DFT results

* hexagonal magnesium tantalum boride MgTa$_{3}$B$_{8}$ (P6/mmm, no. 191), spin-orbit: if heavy: the Boltzmann equation for a metal (r²SCAN, scaled by Ziman's formula, with PBEsol's spin-orbit correction) phonon-limited resistivity at 77 K from the Ziman formula (r2SCAN, including any spin-orbit correction) 2.10 μΩ-cm
* rhombohedral hafnium nitride Hf$_{4}$N$_{3}$ (R$\bar{3}$m, no. 166), spin-orbit: if heavy: the Boltzmann equation for a metal (r²SCAN, scaled by Ziman's formula, with PBEsol's spin-orbit correction) phonon-limited resistivity at 77 K from the Ziman formula (r2SCAN, including any spin-orbit correction) 4.31 μΩ-cm
* orthorhombic hafnium zirconium antimonide Hf$_{2}$ZrSb (Cmcm, no. 63): the Boltzmann equation for a metal (r²SCAN, scaled by Ziman's formula, with PBEsol's spin-orbit correction) phonon-limited resistivity at 77 K from the Ziman formula (r2SCAN, including any spin-orbit correction) 11.90 μΩ-cm